Calculated properties

* NaPu(SO4)2 (space group I-4): r²SCAN electron density of states mass 14 m_e, effective density of conduction states at 300 K 1.3e+21 per cm³, distance to the next conduction band of its spin 0.02 eV, distance to the conduction bottom of the other spin 1.63 eV, hole mass 43 m_e, hole density of states mass 13 m_e
* Y2Pd3Ag2 (space group C2/m): r²SCAN bulk modulus 102 GPa
* monoclinic ZrO2 (space group P21/c), C on O's site next to Ta on Zr's site: HSE06 (remark: the host may rearrange around C_O–Ta_Zr(+7); C_O–Ta_Zr(+7) may not be converged; C_O(+6) may not be converged) binding energy (positive if they attract) (C_O(+6) + Ta_Zr(+1) → C_O–Ta_Zr(+7)) -1.03 eV
* Hg0.6875Zn0.3125S0.75Se0.25/Hg0.25Cd0.6875Mg0.0625S on InP(110): HSE06 with spin–orbit coupling electron barrier from the first layer into the second 0.465 eV, hole barrier from the first layer into the second 0.425 eV, calculated first layer's gap 0.802 eV, calculated second layer's gap 1.692 eV
* Mg<sub>2</sub>Zn<sub>3</sub>SeS<sub>4</sub> (space group I-4m2): r²SCAN (remark: signs depend on the cell's orientation) second-harmonic coefficient (d31) -5.82 pm/V
* Hf<sub>2</sub>Si(001) deposited on CaS(100): r2SCAN+rVV10 shortest distance across 2.80 Å, interface dipole 2.42 eV
* CaMg<sub>2</sub>Zn (space group Cmcm): r²SCAN energy of formation -0.1 eV/atom
* FeIr<sub>3</sub> (space group R-3m): TM volume 14 Å³/atom
* KNaFe<sub>2</sub>Cl<sub>8</sub> (space group C2/m): r2SCAN+U+rVV10 energy above hull 25 meV/atom, density 2.23 g/cm³
* V<sub>2</sub>Ru<sub>3</sub>Ga (space group P4/mmm): r²SCAN states at the Fermi level 0.65 per eV per atom
* In<sub>3</sub>CrO<sub>6</sub> (space group R-3): r²SCAN energy of formation -2.0 eV/atom
* Ag<sub>4</sub>HgGe<sub>2</sub>S<sub>7</sub> (space group Cc), Ge 3d5/2 core-level photoemission: HSE06 binding energy from the valence band top 29.61 eV
* TaNb<sub>2</sub>W<sub>2</sub>Mo (space group Cmmm): LDA density of states within about 0.2 eV of the Fermi level 0.691 states/eV per atom
* Th2COTe (space group P3m1): r2SCAN+rVV10 shear modulus 56 GPa, Young's modulus 143 GPa
* Hf5Rh4Cu (space group P4/mmm): r²SCAN states at Fermi level with spin-orbit coupling 0.79 per eV per atom, cohesive energy with spin-orbit coupling 6.24 eV/atom
* PbThCl6 (space group P-31c): r2SCAN+rVV10 density 4.35 g/cm³, energy above competing phases 75 meV/atom, cohesive energy 4.26 eV/atom